First-principles data

We ran DFT-r2SCAN on Hf4N5 (C2/m) and found that its unit-cell volume (18 atoms) is 229.4 Å³ and its volume per atom is 12.74 Å³.